Computed values

We ran DFT (PBE) on VMoGe4(010) surface [P21/m, No. 11] (slab thickness = 6.9 Å) and found that its avg. NN distance rNN is 2.551 Å, its height difference between the highest and lowest nuclei in the film is 5.391 Å and its smallest interatomic separation is 2.525 Å.
We ran DFT (r2SCAN) on Eu3Cu2Zn2P4 [P-3m1, No. 164] and found that its magnetic moment is 1.91 μB per atom.